Simulation summary

r2SCAN+rVV10 gives CaIn2Te3 (P-3m1) a total magnetic moment per formula unit of 0.00 μB.

DFT-r2SCAN predicts that SrMgPd (Pnma, No. 62) has a total magnetic moment per formula unit of 0.00 μB.

TM gives CsUAuTe₃ (Cmcm, No. 63) (remark: other calculations of this phase find no net moment) a total magnetic moment per formula unit of 2.00 μB.

DFT-r2SCAN predicts that Er₂MgGe₂ (P4/mbm, No. 127) (remark: 4f moments left out) has a net magnetic moment of 0.00 μB/formula unit.

DFT-HSE06 predicts that CrPS₂ (C2/m, No. 12) has a net magnetic moment of 0.00 μB/formula unit.

vdW-DF-cx gives Cu₄O₃ (I4₁/amd, No. 141) (remark: in its own antiferromagnetic order) a total magnetic moment of 0.00 μB per formula unit.

DFT-r2SCAN gives W₃P (I-42m, No. 121) a total magnetic moment of 0.00 μB per formula unit.

DFT-r2SCAN predicts that Li₃Ce₃TiS₈ (R-3m, No. 166) has a total magnetic moment of 3.0 μB per formula unit.

r2SCAN+U predicts that Cs₂LiMo₃F₁₂ (R-3m, No. 166) has a net moment per formula unit of 9.0 μB.

DFT-r2SCAN gives TlGaTe₂ (I4/mcm, No. 140) a net magnetic moment of 0.00 μB/formula unit.

DFT-PBEsol predicts that Hf₃Co₄Ga (P4/mmm, No. 123) (remark: another spin order may be lower) has a total spin moment of 1.47 μB per formula unit.

DFT-PBE predicts that Ti₂NbMo (Fm-3m, No. 225) has a net moment of 0.00 μB/formula unit.

DFT-r2SCAN gives BaAu₂Si₂ (I4/mmm, No. 139) a net moment per formula unit of 0.00 μB.

r2SCAN+U predicts that Ga₃CrO₆ (P2₁/m, No. 11) has a magnetic moment per formula unit of 0.00 μB.

HSE06+D3 gives Ag₂MgTe₂ (R-3m, No. 166) a net moment of 0.00 μB/formula unit.

DFT-r2SCAN gives LuMgAu2 (Fm-3m) a magnetic moment per formula unit of 0.00 μB.

DFT-r2SCAN gives Mn₂AlCoC₄ (C2, No. 5) (remark: another spin order may be lower) a net moment per formula unit of 3.24 μB.

DFT-r2SCAN predicts that Pd16SiBi7 (I4/mmm) has a total magnetic moment of 0.00 μB/formula unit.

DFT-r2SCAN predicts that CsTaTeO6 (P4122) has a net moment per formula unit of 0.00 μB.

DFT-r2SCAN predicts that CaPr₂Pt₂ (R-3, No. 148) (remark: 4f moments left out) has a total spin moment of 0.00 μB per formula unit.

mTASK gives Hf₃V₃C₅N (P4/mmm, No. 123) (remark: doubtful; another spin order may be lower) a total spin moment of 2.90 μB/formula unit.

PBE+U gives Co₂NiNb₂O₈ (C2/c, No. 15) (remark: another spin order may be lower) a net magnetic moment of 8.00 μB/formula unit.

DFT-r2SCAN gives RaPbF₆ (Cmme, No. 67) a total spin moment of 0.00 μB/formula unit.

r2SCAN+U gives Eu₂MnSbO₇ (Imma, No. 74) a magnetic moment of 16.00 μB per formula unit.

DFT-r2SCAN gives PtSnO4 (I41md) a total spin moment of 0.00 μB per formula unit.

r2SCAN+U gives Ba₂₄RuV₇O₄₀ (I-4m2, No. 119) (remark: the magnetic order is undecided) a magnetic moment of 7.00 μB per formula unit.

DFT-r2SCAN gives ZnAlGeN₃ (R-3m, No. 166) a magnetic moment of 0.00 μB/formula unit.

DFT-r2SCAN predicts that Co2C (Pnnm) has a magnetic moment per formula unit of 0.00 μB.

DFT-r2SCAN predicts that CaFeH3 (Pm-3m) has a total spin moment of 1.0 μB per formula unit.

vdW-DF-C09 predicts that HfV₃N₄ (Cmmm, No. 65) (remark: another spin order may be lower) has a magnetic moment of 1.00 μB per formula unit.

DFT-r2SCAN predicts that Fe₂Co₃Sb (P-3m1, No. 164) has a magnetic moment of 11.41 μB/formula unit.

DFT-HSE06 gives Ni5Ge (Cmmm) a net magnetic moment of 3.55 μB/formula unit.